Compound; Symmetry; Theory; Result
AgBr₆Ca₂Li; #146; PBEsol; "conventional cell volume (hexagonal axes, 30 atoms) 832.0 Å³; volume per atom 27.73 Å³"
inverse perovskite barium lithium hydride; -; r²SCAN; "conventional cell volume 63.95 Å³; number of atoms in the cell 5"
FeIrNi₂; #25; PBE; "conventional cell volume 97.29 Å³; number of atoms in the cell 8; volume per atom 12.16 Å³"
Cu₄SiZn; #63; r²SCAN; "conventional cell volume 306.0 Å³; number of formula units Z 4"
AsCsMn₄Se₃; #38; r²SCAN; conventional cell volume (Z = 2) 546.1 Å³
PtZn₃; #139; HSE03+SOC; conventional cell volume (8 atoms) 114.0 Å³
CaS₃Si; #221; MACE-MPA-0 (machine-learned potential); conventional cell volume (Z = 1) 98.22 Å³
CdCl₆Cs₂Hg; #225; r2SCAN+rVV10; conventional cell volume (40 atoms) 1158 Å³
Cd₂HgSnTe₄; #1; LDA; "conventional cell volume 254.5 Å³; number of formula units Z 1"
MgO₄Sn₃; #99; rev-vdW-DF2; conventional cell volume (16 atoms) 287.4 Å³
S₈Si₃Zr; #10; SevenNet-0+D3(BJ) (machine-learned potential); "conventional cell volume 235.7 Å³; number of atoms in the cell 12"
AlB₂Fe₅Mn₂; #127; r²SCAN; "conventional cell volume 208.4 Å³; number of atoms in the cell 20"
AsCs₅I₃K; #4; r²SCAN; "conventional cell volume (Z = 2) 1029 Å³; volume per atom 51.47 Å³"
In₂Rh₂Th; #129; r²SCAN; "conventional cell volume 214.3 Å³; number of formula units Z 2; volume per atom 21.43 Å³"
YZn₄Zr; #216; HSE06; "conventional cell volume (Z = 4) 434.4 Å³; volume per atom 18.10 Å³"
CdMgTe₄Zn₂; #6; LDA; "conventional cell volume 241.6 Å³; number of formula units Z 1; volume per atom 30.20 Å³"
Al₇F₂₄Pt; #12; r²SCAN; "conventional cell volume (64 atoms) 757.8 Å³; volume per atom 11.84 Å³"
Ba2TiGeO6; Fm-3m; r²SCAN; "conventional cell volume 493.2 Å³; number of atoms in the cell 40"
Cu₂Mn₃O₈Zn; #212; HSE06+D3; conventional cell volume (56 atoms) 559.4 Å³
ZrSi4C5; R3m; r2SCAN+D3(BJ); "conventional cell volume (hexagonal axes) 341.1 Å³; number of formula units Z 3"
hexagonal YPdAl; P-62m; r²SCAN; "conventional cell volume (9 atoms) 179.1 Å³; volume per atom 19.90 Å³"
Ca₂O₆TaV; #2; r2SCAN+U; "conventional cell volume 117.4 Å³; number of atoms in the cell 10; volume per atom 11.74 Å³"
Si₃Sn; #115; PET-OMAD-S (machine-learned potential); "conventional cell volume 92.77 Å³; number of atoms in the cell 4"
NiZn₃; #139; r²SCAN; conventional cell volume (8 atoms) 100.6 Å³
coesite (silicon(IV) oxide); #15; non-SCC DFTB (tight binding); conventional cell volume (48 atoms) 528.7 Å³
BiInS₃; #8; rVV10; conventional cell volume (10 atoms) 249.4 Å³
fluorite hafnium(II) hydride; -; rSCAN; "conventional cell volume 104.0 Å³; number of atoms in the cell 12"
MoRhTi₂; #225; r²SCAN; "conventional cell volume 240.6 Å³; number of atoms in the cell 16; volume per atom 15.04 Å³"
Ce2ZrN3; Immm; r²SCAN; conventional cell volume (12 atoms) 175.3 Å³
CoRhSi₄; #123; LDA; "conventional cell volume 80.69 Å³; number of formula units Z 1"
1T-zirconium(IV) telluride; -; optB86b-vdW; "conventional cell volume (Z = 1) 89.16 Å³; volume per atom 29.72 Å³"
BaBrSb; #43; PBEsol; conventional cell volume (Z = 8) 905.1 Å³